DFT results

Crystal & Space group & System & Method & Remark & Result \\
\hline
B-Ta2O5 & C2/c & H on O's site, site 8f at 0.11 0.45 0.97 & r2SCAN with HSE06 band edges & further charges may be stable & full width at half maximum of the emission band at 300 K for hole capture at charge 0 0.58 eV \\
θ-Al2O3 & - & Al-site vanadium, Wyck. 4i, x/a = 0.34, y/b = 0, z/c = 0.18 & HSE06 hybrid DFT & - & spectral width of the emission at T = 300 K (e⁻ capture, initial q = +1) 0.81 eV \\
Sr4RhTaO8 & No. 65 & Sr-site Li, 4j site at (0, 0.15, 0.5) & r2SCAN with HSE06 band edges & further charges may be stable & spectral width of the emission at T = 300 K (e⁻ capture, initial q = 0) 0.56 eV \\
ZnInGaO4 & No. 160 & Zn-site Ti & DD-RSH-CAM & further charges may be stable & full width at half maximum of the emission band at 300 K for hole capture at charge +1 0.81 eV \\
Si2(CN2)N2 & No. 41 & C-site B & r2SCAN with HSE06 band edges & further charges may be stable & spectral width of the emission at T = 300 K (e⁻ capture, initial q = 0) 0.62 eV \\
SbS2 & C2/m & S vacancy, site 4i at 0.49 0 0.68 & r2SCAN+rVV10 with HSE06 band edges & further charges may be stable & spectral width of the emission at T = 300 K (e⁻ capture, initial q = +1) 0.22 eV \\
ordered Hf0.5Ti0.5O2 & No. 2 & O-site Cl, Wyck. 2i, x/a = 0.22, y/b = 0.08, z/c = 0.88 & HSE06 hybrid DFT & - & full width at half maximum of the emission band at 300 K for hole capture at charge 0 0.65 eV \\
cubic BN & - & N self-interstitial & DD-RSH-CAM & - & spectral width of the emission at T = 300 K (e⁻ capture, initial q = 0) 0.80 eV \\
Sr3WO6 & No. 14 & O-site F, site multiplicity 4, Wyckoff letter e, coordinates 0.27 0.74 0.44 & r2SCAN with HSE06 band edges & further charges may be stable & full width at half maximum of the emission band at 300 K for hole capture at charge 0 0.69 eV \\
ordered Mg0.5Zn0.5Se & No. 33 & Zn-on-Se antisite, site 4a: 0.07 0.62 0.37 & r2SCAN+rVV10 with HSE06 band edges & further charges may be stable & spectral width of the emission at T = 300 K (e⁻ capture, initial q = +2) 0.49 eV \\
ferroelectric orthorhombic HfO2 & - & C interstitial & HSE06 hybrid DFT & further charges may be stable & full width at half maximum of the emission band at 300 K for hole capture at charge +1 0.94 eV \\
CdBeS2 & I-42d & V on Cd's site & r2SCAN with HSE06 band edges & - & full width at half maximum of the emission band at 300 K for hole capture at charge 0 0.44 eV \\
MgSnP2 & I-42d & Sb on Sn's site & r2SCAN with HSE06 band edges & - & full width at half maximum of the emission band at 300 K for hole capture at charge 0 0.29 eV \\
double perovskite Ca3TeO6 & - & O-site C, site multiplicity 4, Wyckoff letter e, coordinates 0.26 0.73 0.43 & r2SCAN with HSE06 band edges & - & spectral width of the emission at T = 300 K (e⁻ capture, initial q = +4) 0.76 eV \\
ordered Sn0.875Ge0.125O2 & No. 71 & Ge vacancy & r2SCAN with HSE06 band edges & - & spectral width of the emission at T = 300 K (e⁻ capture, initial q = +1) 0.50 eV \\
alpha-Mg2V2O7 & - & vanadium vacancy, site multiplicity 4, Wyckoff letter e, coordinates 0.36 0.74 0.03 & r2SCAN with HSE06 band edges & further charges may be stable & full width at half maximum of the emission band at 300 K for hole capture at charge -1 0.75 eV \\
La2WO6 & No. 31 & La self-interstitial & r2SCAN with HSE06 band edges & further charges may be stable & full width at half maximum of the emission band at 300 K for hole capture at charge +2 0.65 eV \\
monoclinic SrNb2O6 & - & O vacancy, site multiplicity 4, Wyckoff letter e, coordinates 0.25 0.14 0.37 & r2SCAN with HSE06 band edges & further charges may be stable & full width at half maximum of the emission band at 300 K for hole capture at charge +1 0.57 eV \\
CaMg3SiN4 & I41/a & Ca on Mg's site, site 16f at 0.01 0.38 0.32 & r2SCAN with HSE06 band edges & - & spectral width of the emission at T = 300 K (e⁻ capture, initial q = +1) 0.56 eV \\
diamond cubic Si & - & substitutional Ba impurity & r2SCAN with HSE06 band edges & - & spectral width of the emission at T = 300 K (e⁻ capture, initial q = +1) 0.20 eV \\
YScO3 & No. 73 & O-site N, Wyck. 16f, x/a = 0.12, y/b = 0.11, z/c = 0.16 & r2SCAN with HSE06 band edges & - & spectral width of the emission at T = 300 K (e⁻ capture, initial q = 0) 0.67 eV \\
Zr(HPO4)2·H2O & No. 14 & H vacancy, site multiplicity 4, Wyckoff letter e, coordinates 0.31 0.72 0.83 & r2SCAN+rVV10 with HSE06 band edges & further charges may be stable; The perfect crystal gains by a distortion that a defect or a carrier set off in another calculation, so it is probably unstable at 0 K, and these numbers are for the undistorted form & spectral width of the emission at T = 300 K (e⁻ capture, initial q = 0) 1.26 eV \\
SrThBr6 & No. 51 & Th-site Y & r2SCAN+rVV10 with HSE06 band edges & further charges may be stable & spectral width of the emission at T = 300 K (e⁻ capture, initial q = 0) 0.56 eV \\
SrTiO3 & No. 167 & Sr-site Eu & r2SCAN with HSE06 band edges & By its imaginary polar vibration the perfect crystal would distort at 0 K, and these numbers are for the undistorted form & full width at half maximum of the emission band at 300 K for hole capture at charge 0 0.47 eV \\